Calculations on InAlF₄ (space group No. 12) with r2SCAN+rVV10 yield a formation energy from the elements of -3.16 eV/atom.
Calculations on the (001) NiGa₂O₄ surface (space group No. 91) (outermost layer a half layer of Ga, subsurface NiGaO₄, from the bulk band edges) with hybrid DFT (HSE06) yield a surface electron affinity (EA) of 3.29 eV.
Calculations on PdSiF₆ (space group No. 148) with DFT (r2SCAN) yield a pressure coefficient of the band gap dE_g/dP of 4.9 meV/GPa, a theoretical hydrostatic deformation potential of the gap (dE_g/dlnV) of -0.19 eV, a theoretical slope of the minimum direct gap vs. ln(V/V0) of -2.23 eV, a normalized volume derivative of the magnetic moment, (V/M)(dM/dV) of -0.01 and a bulk modulus (K) of 38.3 GPa.
Calculations on FrK₂CoO₂ (space group No. 139) with r2SCAN + SOC yield a Co orbital moment for magnetization along the a axis of 0.064 μ_B.
With r2SCAN+U, we obtain for GaCrGeO₆ (space group No. 102) a F_vib(50 K) of 77 meV/atom, a F_vib(100 K) of 76 meV/atom, a F_vib(200 K) of 70 meV/atom, a F_vib(298 K) of 58 meV/atom, a F_vib(600 K) of -14 meV/atom and a F_vib(1000 K) of -163 meV/atom.
Calculations on Ta₂FePdSn₂ (space group No. 122) with hybrid DFT (HSE06) yield a theoretical band gap of 1.00 eV.
Calculations on a film of YSi₂(103) (I4₁/amd) on SrCN₂(011̄2) (R3̄m) with r2SCAN+rVV10 yield a shortest film–substrate distance of 1.98 angstrom and an interface dipole of 1.55 eV.
Calculations on PtCr2O8 (space group C2/m) (at 300 K) with r2SCAN+rVV10 yield a median vg (heat carriers, highest-κ direction) of 2.6 km/s and a median lifetime of heat-carrying phonons along the direction of highest thermal conductivity of 5.7 ps.